DFT results

| Crystal | Symmetry | Case | Method | Remark | Result |
|---|---|---|---|---|---|
| amorphous Si93Al7 oxynitride with 48% N | - | - | r2SCAN+rVV10 | a learned potential made the glass | site-averaged Al Born charge 2.75 e; site-averaged N Born charge -2.18 e; site-averaged O Born charge -1.84 e; site-averaged Si Born charge 3.21 e |
| AlHCl4 | C2/c | - | r2SCAN+rVV10 | - | effective hole mass for density of states calculations 6.7 m_e; hole effective density of states (Nv) at 300 K 4.4e+20 cm^-3; valence-band separation E_v1 − E_v2 0.00 eV |
| Ti4NbPt5 | P4/mmm | - | r²SCAN | - | DOS at E_F 0.60 per eV per atom |
| InSbS3 | Pmn21 | - | mTASK | - | electron effective mass 0.45 m_e |
| Zn2MgTe3 | Cc | - | r2SCAN+rVV10 and r2SCAN | signs depend on the cell's orientation | piezo coefficient d11 0.5 pC/N; piezo coefficient d12 -0.5 pC/N; piezo coefficient d13 0.0 pC/N; piezo coefficient d15 0.0 pC/N; piezo coefficient d24 0.3 pC/N; piezo coefficient d26 -0.6 pC/N |
| Ni2LiP3O10 | P21/m | T = 300 K | r2SCAN+U | - | lattice thermal conductivity κ_L in the a direction 5.9 W/mK; lattice thermal conductivity along [010] 4.6 W/mK; c-axis lattice thermal conductivity 6.1 W/mK |
| Zn4PdZr | P6/mmm | - | r²SCAN | - | DOS at E_F 0.27 per eV per atom |
| Ti2MnS6 | P-3m1 | - | r2SCAN+rVV10 | the magnetic order is undecided | net magnetization 0.33 μB/atom |
| GaSO4F | C2/c | p-type transport | HSE06 + SOC | - | 600 K Seebeck coefficient when doped to 1e+18 carriers per cubic centimeter 729 μV/K; 600 K Seebeck coefficient when doped to 1e+19 carriers per cubic centimeter 531 μV/K; 600 K Seebeck coefficient when doped to 1e+20 carriers per cubic centimeter 335 μV/K; 600 K Seebeck coefficient when doped to 1e+21 carriers per cubic centimeter 160 μV/K |
| Mn3Cr2V | P4/mmm | - | r²SCAN | - | net magnetization 0.29 μB/atom |
| Sc6S2Se2Te5 | C2/m | pressure: 1 GPa | r2SCAN+D3(BJ) | - | volume per atom 26.3 Å³/atom |
| Ca3Ti2O7 | Cmc21 | Al on Ca's site | the study of a defect in HSE06 (in r2SCAN's lattice) | - | HSE06 donor charge transition level below the conduction band minimum 0.06 eV; distance of the deepest charge transition level from the closer band edge, calculated with HSE06 0.06 eV |
| antiperovskite BiCa3N | - | - | r²SCAN | - | lattice dilation term of the bandgap temperature coefficient at 300 K 0.06 meV/K; lattice expansion contribution to the zero-point renormalization of the band gap 9 meV; implicit (lattice dilation) shift of E_g at 300 K from its static-lattice value 21 meV |
| Cd2SnO4 | Pbam | - | GGA-PBEsol | - | ΔE_f -1.39 eV per atom |
| Fd-3m ZnGa2O4 (111) on top of P-3m1 Ba3MgNb2O9 (0001) | - | - | r2SCAN+rVV10 with HSE06 band edges | - | valence-band offset (ZnGa2O4 minus Ba3MgNb2O9) 0.352 eV; conduction-band offset (ZnGa2O4 minus Ba3MgNb2O9) 0.513 eV |
| Sn4CdTe5 (100) surface | I4/mmm | 8.8 Å slab | r²SCAN | - | surface formation energy 0.18 J/m^2 |